formula; symmetry; functional; result
r-BN; -; GFN1-xTB (tight binding); mean electron effective mass 1.10 electron masses
triclinic C7H5Cl2N3; P-1; r²SCAN+rVV10 shifted to the HSE06 gap; "refractive index at 589 nm (at 27° from a) 1.64; refractive index at 589 nm (at 45° from c) 1.92; refractive index at 589 nm (another way at 45° from c) 1.98"
monoclinic AuKGeS3; P21/c; r²SCAN+rVV10 shifted to the HSE06 gap; "refractive index at long wavelengths 2.31; electronic permittivity 5.36; refractive index at 589 nm 2.45; birefringence at long wavelengths 0.237; birefringence at 589 nm 0.268; Abbe number 13"
orthorhombic IrSnK3Cl8; Pmn21; r²SCAN+rVV10; formation energy -1.64 eV per atom